Pd2Pt7GaSb2 (Cmmm) by DFT (r2SCAN) => energy above hull 79 meV/atom, cohesive energy 4.95 eV/atom, states at Fermi level 0.71 per eV per atom, unenhanced Sommerfeld coefficient 20.0 mJ/(mol K²), density 15.9 g/cm³, formation energy with spin-orbit coupling -0.266 eV/atom
Hf2NbAg (P4/mmm), (110) surface, 4.8 Å film by PBEsol+DMFT => electronic heat capacity coefficient γ 16.516 mJ/(mol K²)
cubic YScMgGa (F-43m) by DFT (r2SCAN) => energy above hull 88 meV/atom, cohesive energy 3.54 eV/atom, states at Fermi level 0.62 per eV per atom, unenhanced Sommerfeld coefficient 5.88 mJ/(mol K²), density 4.25 g/cm³
Ca2GaGe2 (P4/mbm) by DFT (r2SCAN) => energy above hull 108 meV/atom, cohesive energy 3.52 eV/atom, states at Fermi level 0.39 per eV per atom, unenhanced Sommerfeld coefficient 4.60 mJ/(mol K²), density 4.36 g/cm³